Computed values

With MS1, we obtain for SrAg3Ga (I4mm) a formation energy per atom of -0.28 eV/atom.

With optB86b-vdW, we obtain for ilmenite-type ZnGeO3 (R-3) a formation energy per atom of -1.71 eV/atom.

Calculations on monoclinic Pd4Pt2Bi (C2/m) with r2SCAN meta-GGA yield a formation energy per atom of -0.14 eV/atom.

With optB86b-vdW, we obtain for rhombohedral Lu6TeO12 (R-3) (remark: doubtful: it includes the strain energy of another functional's geometry) a formation energy per atom of -3.32 eV/atom.

With HSE06 hybrid DFT, we obtain for orthorhombic CdSnAs2 (Ama2) (remark: doubtful: it includes the strain energy of another functional's geometry) a formation energy per atom of -0.16 eV/atom. In experiments on CdSnAs2 (I-42d), the formation enthalpy is -60.7 kJ/mol.

Calculations on Mg3La4Ge (P4/mmm) with MS-B86bl (remark: doubtful: it includes the strain energy of another functional's geometry) yield a formation energy per atom of -0.29 eV/atom.

With r²SCAN+rVV10, we obtain for Mg2Ga (C2/m) (remark: doubtful: it includes the strain energy of another functional's geometry) a formation energy per atom of -0.07 eV/atom. When Mg2Ga (P-62c) is measured, the formation enthalpy is -27.2 kJ/mol (derived from measured fusion and liquid mixing enthalpies, fusion and mixing calorimetry).

Calculations on SrGe3Si4 (P-3m1) with r2SCAN meta-GGA yield a formation energy per atom of -0.16 eV/atom.